Calculated properties

stannite-type CCoTS; r²SCAN+D4 (remark: with PBEsol+U's ε∞); ω_max(Γ) with LO-TO splitting: 351 cm⁻¹
rock-salt europium monosulfide (Fm-3m, no. 225); optB88-vdW (remark: the same as without the splitting, since it is a metal in optB88-vdW); ω_max(Γ) with LO-TO splitting: 206 cm⁻¹; vs experimental value: zone-centre LO phonon 266.5 cm⁻¹ (cubic, IR measurement)
monoclinic Ga2S3 (Cc); PBE0; ω_max(Γ) with LO-TO splitting: 439 cm⁻¹; vs experimental value: Ga2S3 (γ, F-43m): zone-centre LO phonon 10.8 THz (298 K, infrared reflectivity)
LiV3O8 (P21/m); PBE+U; ω_max(Γ) with LO-TO splitting: 1026 cm⁻¹
olivine-type lithium nickel phosphate; PBE; ω_max(Γ) with LO-TO splitting: 1105 cm⁻¹